CeGdO2Br2 (P4mm); r2SCAN+rVV10; effective density of states in the valence band at room temperature 1.7e+21 cm⁻³
Na2MgMn2O6 (R-3); r2SCAN+U; effective density of states in the valence band at room temperature 8.3e+20 cm⁻³; energy offset ΔE to the next same-spin valence band 0.00 eV; absolute energy difference between the majority- and minority-spin VBMs 0.25 eV
Cs3TiBr6 (C2/c); r2SCAN+U+rVV10; effective density of states in the valence band at room temperature 3.3e+20 cm⁻³; energy offset ΔE to the next same-spin valence band 0.00 eV; absolute energy difference between the majority- and minority-spin VBMs 1.02 eV
BaSrVS4 (P21/m); r2SCAN+rVV10; effective density of states in the valence band at room temperature 2e+20 cm⁻³; energy offset ΔE to the next same-spin valence band 0.01 eV; absolute energy difference between the majority- and minority-spin VBMs 1.54 eV
Rb3Ce2CrS6 (C2/m); r2SCAN+rVV10; effective density of states in the valence band at room temperature 1.2e+21 cm⁻³; energy offset ΔE to the next same-spin valence band 0.00 eV; absolute energy difference between the majority- and minority-spin VBMs 2.02 eV
C2H2Cl2Cu2N3 (Pnna); r2SCAN+rVV10; effective density of states in the valence band at room temperature 1.6e+20 cm⁻³; energy offset ΔE to the next same-spin valence band 0.00 eV; absolute energy difference between the majority- and minority-spin VBMs 0.08 eV
Tl2Ag2US4 (C2/m); r²SCAN; effective density of states in the valence band at room temperature 1.4e+20 cm⁻³; energy offset ΔE to the next same-spin valence band 0.25 eV; absolute energy difference between the majority- and minority-spin VBMs 0.81 eV
MgFeSnF6 (C2); r2SCAN+U; effective density of states in the valence band at room temperature 6.7e+20 cm⁻³; energy offset ΔE to the next same-spin valence band 1.15 eV; absolute energy difference between the majority- and minority-spin VBMs 0.90 eV
Zr11VO24 (P1); r2SCAN+U; effective density of states in the valence band at room temperature 7.9e+20 cm⁻³; energy offset ΔE to the next same-spin valence band 0.99 eV; absolute energy difference between the majority- and minority-spin VBMs 1.08 eV
V2O3F (Amm2); r2SCAN+U; effective density of states in the valence band at room temperature 4.7e+19 cm⁻³; energy offset ΔE to the next same-spin valence band 0.24 eV; absolute energy difference between the majority- and minority-spin VBMs 1.78 eV
VO(S2O7)(SO4) (P-1); r2SCAN+rVV10; effective density of states in the valence band at room temperature 4.4e+20 cm⁻³; energy offset ΔE to the next same-spin valence band 0.14 eV; absolute energy difference between the majority- and minority-spin VBMs 0.29 eV
Cr3V(PO4)6 (P1); r2SCAN+U; effective density of states in the valence band at room temperature 1.9e+20 cm⁻³; energy offset ΔE to the next same-spin valence band 0.05 eV; absolute energy difference between the majority- and minority-spin VBMs 0.48 eV